Calculated properties

PET-OMAD-S (machine-learned potential) gives Ge9Si5 (space group R3m) an energy of formation of 0.0 eV per atom.
r²SCAN gives YbRuIrSi2 (space group I-4m2, No. 119) an electrons per atom (filled shells, Yb 5d) of 1.9, a band centre from the Fermi level (filled shells, Yb 5d) of -4.03 eV, an electrons per atom (filled shells, Yb 4f) of 13.6, a band centre from the Fermi level (filled shells, Yb 4f) of -0.67 eV, an electrons per atom (filled shells, Ru 4d) of 7.5 and a band centre from the Fermi level (filled shells, Ru 4d) of -2.58 eV.
PET-MAD-S 1.6+D3(BJ) (machine-learned potential) gives LiNbRhTl (space group F-43m, No. 216) a lowest optical phonon at the zone centre (negative if imaginary) of 152.6 cm⁻¹, a mean lattice thermal conductivity at 300 K of 3.937 W/(m K) and a mean lattice thermal conductivity at 300 K with a single isotope of each element of 3.946 W/(m K).
r2SCAN+rVV10 with HSE06 band edges gives Zr on Dy's site in KDyS2 (space group R-3m) (remark: further charges may be stable; 4f levels left out) a transition level above valence band (+1/0) of 2.43 eV and a transition level below conduction band (+1/0) of 0.79 eV.